DFT results

According to r2SCAN, the Mössbauer hyperfine parameters of 193Ir in LaIrC2 (No. 38) has an Ir isomer shift relative to Ir metal of 0.43 mm/s.
According to r2SCAN, the Mössbauer hyperfine parameters of 193Ir in Ti11Ir4Ga9 (No. 65) has an Ir isomer shift relative to Ir metal of 1.70 mm/s.